Simulation summary

Calculations on Ni2GaGe (space group P2_1/m) with r2SCAN+rVV10 yield a cell volume of 104.3 Å³, a number of atoms in the cell of 8 and a volume per atom of 13.04 Å³. With r2SCAN, we obtain for SrCaCuN (space group Cmcm) a cell volume of 342.1 Å³ and a number of formula units Z of 4. Calculations on Sr15Ni16MoO48 (space group P1) with r2SCAN+U yield a cell volume (80 atoms) of 963.2 Å³ and a volume per atom of 12.04 Å³. With PET-OMat-S (machine-learned potential), we obtain for LiBaF3 (space group Pm-3m) a cell volume (5 atoms) of 66.30 Å³. Calculations on Ba6SrPtSn8O24 (space group Amm2) with r2SCANh yield a cell volume (80 atoms) of 1117 Å³ and a volume per atom of 13.96 Å³. Calculations on In3Al2P4As (space group Imm2) with PBEsol yield a cell volume of 475.0 Å³ and a number of atoms in the cell of 20. Calculations on Ac4Co3GaO12 (space group P-1) with r2SCAN+U yield a cell volume of 493.2 Å³ and a number of atoms in the cell of 40. With PBEsol, we obtain for Cd4MgZn3Te8 (space group I-4m2) a cell volume (32 atoms) of 1005 Å³. Calculations on ZnGeSiO5 (space group P2_1) with r2SCAN+rVV10 yield a cell volume (Z = 4) of 426.2 Å³. With PBE, we obtain for Na2PtC2 (space group P-3m1) a cell volume of 93.95 Å³, a number of atoms in the cell of 5 and a volume per atom of 18.79 Å³. With PBEsol, we obtain for Ga2SbAs (space group C2/m) a cell volume (16 atoms) of 413.3 Å³. Calculations on CdZn5S6 (space group R3) with PET-OMAD-S (machine-learned potential) yield a cell volume (hexagonal axes, Z = 3) of 722.5 Å³. With r2SCAN, we obtain for La2TaNbO8 (space group Cm) a cell volume (24 atoms) of 328.3 Å³ and a volume per atom of 13.68 Å³. Calculations on Ca6Pd5Zn (space group Immm) with r2SCAN yield a cell volume of 527.5 Å³ and a number of formula units Z of 2. Calculations on GeO2 (space group Pccn) with r2SCAN yield a cell volume (24 atoms) of 385.6 Å³. With HSE06, we obtain for Zr6RuCd2 (space group P-62m) a cell volume (9 atoms) of 195.4 Å³.